DFT results

nickel disilicide (NiSi2) (Fm-3m) by PBEsol+DMFT → γ_el 2.109 mJ/(mol K²)
ScCo3B2 (P6/mmm) by PBEsol+DMFT → γ_el 8.232 mJ/(mol K²)
Ti7Ge (Pm-3) by PBEsol+DMFT → γ_el 38.936 mJ/(mol K²)
RuB (P-6m2), at 4.5 GPa by PBEsol+DMFT → γ_el 1.344 mJ/(mol K²)